First-principles data

## orthorhombic Rh$_2$Re in Immm
r2SCAN results
cell volume (6 atoms): 83.55 Å³

## tetragonal IrBa$_2$O$_4$ in I4/mmm
r2SCAN results
unit-cell volume (Z = 2): 216.0 Å³

## tetragonal Cu$_2$Ag in I4/mmm
EAM (force field) results
volume of the conventional unit cell (6 atoms): 82.05 Å³
volume per atom: 13.68 Å³

## tetragonal AlKSe$_2$ in I$\bar{4}$2d
r2SCAN results
unit cell volume: 459.0 Å³
number of atoms in the cell: 16

## Mg2Sc2Cu4B in I4/mmm
r2SCAN+SOC results
volume of the conventional unit cell (Z = 2): 274.5 Å³
volume per atom: 15.25 Å³

## AgSbTe2 in Pnma
MACE-MPA-0+D3(BJ) (machine-learned potential) results
unit cell volume (16 atoms): 493.9 Å³

## cubic HgAuLu$_2$ in Fm$\bar{3}$m
r2SCAN results
cell volume (Z = 4): 362.1 Å³
volume per atom: 22.63 Å³

## monoclinic ZnCuP$_2$O$_7$ in C2
PBEsol results
conventional cell volume (22 atoms): 239.1 Å³
volume per atom: 10.87 Å³

## Ti3MoZn2 in Cmmm
N12 results
conventional cell volume: 183.3 Å³
number of atoms in the cell: 12

## Al₂₇BiP₂₆ in F4̄3m, cubic
B3LYP results
volume of the conventional unit cell: 4614 Å³
number of formula units Z: 4

## Ru4Te7Se in R3
HSE06 results
unit cell volume (hexagonal axes, 36 atoms): 765.7 Å³

## Mg2La2N2SO in Pm
PBEsol results
unit-cell volume (Z = 1): 146.5 Å³
volume per atom: 18.31 Å³

## trigonal AlGaN$_2$ in P3m1
PBEsol results
volume of the unit cell: 43.68 Å³
number of formula units Z: 1

## monoclinic FeS$_2$O$_6$F$_2$ in C2
r2SCAN+U results
volume of the conventional unit cell (22 atoms): 295.2 Å³

## triclinic In$_2$AsSb in P1
PBEsol results
conventional cell volume: 248.5 Å³
number of formula units Z: 2

## rhombohedral Cs$_2$GeCl$_3$I$_3$ in R3m
PBE results
unit cell volume (hexagonal axes): 1075 Å³
number of atoms in the cell: 27
volume per atom: 39.81 Å³